Calculated properties

C$_6$H$_{12}$As$_2$O$_8$ (space group No. 2) by rVV10 → unit cell volume (Z = 1) 310.1 Å³
AuCTi$_2$ MAX phase by r²SCAN → unit-cell volume (Z = 2) 110.7 Å³, volume per atom 13.84 Å³
tetragonal Ge$_3$Nb$_5$ by r2SCAN-L → unit cell volume 535.0 Å³, number of formula units Z 4
In$_3$Rh$_2$Sc$_3$ (space group No. 189) by PET-OMat-S (machine-learned potential) → cell volume V (Z = 1) 160.7 Å³, volume per atom 20.09 Å³
AsIr$_2$LaSi (space group No. 107) by PET-OMat-S (machine-learned potential) → unit-cell volume (Z = 2) 182.8 Å³
SSbScTe$_2$ (space group No. 160) by PBE+D3(BJ) → unit cell volume (hexagonal axes, Z = 3) 397.3 Å³
Ge$_2$Mg$_2$Si (space group No. 8) by r²SCAN → volume of the unit cell (Z = 4) 421.1 Å³, volume per atom 21.06 Å³
AgF$_6$FeRb (space group No. 74) by r²SCAN → unit cell volume 1165 Å³, number of atoms in the cell 72, volume per atom 16.18 Å³
CdSnTe$_4$Zn$_2$ (space group No. 82) by GGA-PBEsol → volume of the unit cell (Z = 2) 530.0 Å³
CoRu$_2$Sb (space group No. 225) by LDA → unit cell volume (16 atoms) 223.0 Å³
F$_6$FePb (space group No. 225) by GGA-PBEsol → conventional cell volume 595.7 Å³, number of atoms in the cell 32
GeS$_4$Sc$_2$ (space group No. 166) by MACE-MPA-0+D3(BJ) (machine-learned potential) → volume of the unit cell (hexagonal axes, Z = 3) 454.0 Å³
As$_2$K$_2$Si (space group No. 72) by r2SCAN+rVV10 → cell volume V 579.4 Å³, number of formula units Z 4
Cs2Pr2NpSe6 (space group C2/m) by r2SCAN+rVV10 → cell volume (Z = 2) 806.5 Å³
Cu$_3$La$_4$O$_{12}$Re (space group No. 160) by r²SCAN → unit-cell volume (hexagonal axes, 60 atoms) 912.0 Å³
Ni3N (space group P6322) by r2SCAN+rVV10 → volume of the conventional unit cell 76.04 Å³, number of formula units Z 2
BaI$_6$KRbSn (space group No. 146) by HSE → cell volume V (hexagonal axes, 30 atoms) 1522 Å³
LuYC2Br2 (space group Cm) by r2SCAN+rVV10 → cell volume V (Z = 2) 248.6 Å³, volume per atom 20.72 Å³
X2-O$_5$SiY$_2$ by r2SCAN+D4 → volume of the conventional unit cell (Z = 8) 849.9 Å³
rock salt CaSe by SevenNet-l3i5 (machine-learned potential) → unit cell volume (Z = 4) 212.5 Å³, volume per atom 26.56 Å³
Cu$_4$HfPd (space group No. 216) by LDA → conventional cell volume (24 atoms) 304.9 Å³, volume per atom 12.70 Å³
LaNi2SnSi (space group I4mm) by MACE-MPA-0 (machine-learned potential) → cell volume V 188.0 Å³, number of atoms in the cell 10
IO$_6$PtRb (space group No. 163) by SevenNet-0 (machine-learned potential) → unit cell volume 310.5 Å³, number of atoms in the cell 18
GaScAl2O6 (space group R3) by SevenNet-l3i5 (machine-learned potential) → conventional cell volume (hexagonal axes) 292.1 Å³, number of formula units Z 3